Formula; Space group; Case; Method; Remark; Result
monoclinic VTl2RbBr8; P2/m; -; r²SCAN+rVV10; -; formation energy from the elements -1.02 eV atom⁻¹
cubic Ca (100) grown on tetragonal Ni3P (110); -; -; r²SCAN+rVV10; -; "work per unit area to separate the interface into two free surfaces 2.20 J/m^2; shortest interfacial contact distance 2.66 angstrom; work function of Ca minus that of Ni3P -2.03 eV"
La3Mg11; Immm; -; r2SCAN; -; "mean Bader effective charge QB of La 1.01 e; mean Bader effective charge QB of Mg -0.20 e"
orthorhombic CdSrGeSe4; Ama2; -; r²SCAN+rVV10; -; "distance to the convex hull 0.0 meV/atom; atomisation energy per atom 3.65 eV atom⁻¹; mass per unit volume 5.05 g cm⁻³"
orthorhombic Ta2HfO7; Pnna; -; r²SCAN, of the electrons alone, at long wavelengths; -; "birefringence 0.081; index of refraction 2.203"
amorphous Te-Ge-In (34 at.% Ge and 5 at.% In, balance Te); -; -; r²SCAN with HSE06's shift; a learned potential made the glass; n(1550 nm) 4.531
MnB; I41/amd; -; r2SCAN; -; "elastic stiffness constant C11 468 GPa; elastic stiffness constant C12 146 GPa; elastic stiffness constant C13 123 GPa; elastic stiffness constant C33 532 GPa; elastic stiffness constant C44 206 GPa; elastic stiffness constant C66 233 GPa"
monoclinic Hf3Sr2S8; C2/m; -; HSE06; -; "high-frequency dielectric constant 5.37; index of refraction 2.32; birefringence 0.274; normal-incidence reflectivity from ε∞ 0.158; αel 46.4 Å³ per formula unit"
cubic barium iron tantalate (Ba2FeTaO6); Fm-3m; P4/mmm atomic arrangement with 100% mixed pairs; r2SCAN; not the ground state; "largest on-site spin moment 4.130 Bohr magnetons; energy measured from that of the P4/mmm ordering with an unlike-pair fraction of 33% -32.33 meV/atom"
cubic GdKFr2At6; Fm-3m; -; r²SCAN+rVV10; -; magnetic polarization J 0.15 T
trigonal SnGe4C; P3m1; -; r2SCAN; -; electronic DOS in a window of about ±0.2 eV centered on the Fermi energy 0.138 states/eV per atom
rhombohedral ScSb3Te6; R-3m; N incorporated on the Te sublattice, at (0.5, 0, 0) on a 9e lattice site; HSE06; -; "(0/-1) level relative to the valence band maximum 0.00 eV; (0/-1) level's depth below the conduction band minimum 1.02 eV"